[r2SCAN+U] Ca2MnTiO6 in P2_1/c: mean atomic volume = 10.7 Å³ per atom
[PET-MAD-S 1.6 (machine-learned potential)] TiNbAlN in P-6m2: mean atomic volume = 13.6 Å³ per atom
[PET-OMat-S (machine-learned potential)] Sr2UZnO6 in Fm-3m: mean atomic volume = 14.4 Å³ per atom
[rigid-ion Morse (force field)] BaCa2ZnSi2O8 in P-3m1: mean atomic volume = 12.5 Å³ per atom
[r2SCAN+rVV10] Cu2O2(SeO4) in P42/mcm: mean atomic volume = 11.9 Å³ per atom
[r2SCAN+rVV10] MoF6·H2O in C2: mean atomic volume = 12.2 Å³ per atom
[DFT-PBEsol] TaIrRhZn in I-4m2, uniaxially strained by +1.5% along [001]: mean atomic volume = 14.5 Å³ per atom
[DFT-r2SCAN] CaZnGe in P6_3/mmc: mean atomic volume = 21.6 Å³ per atom